Computed values

compound; space group; theory; result
AlW2Mo5; I4/mmm; PET-OMat-S (machine-learned potential); cell volume (Z = 2) 252.1 Å³
Cs₂CdF₄; I4/mmm, no. 139; SevenNet-l3i5 (machine-learned potential); "cell volume 311.7 Å³; number of formula units Z 2; volume per atom 22.26 Å³"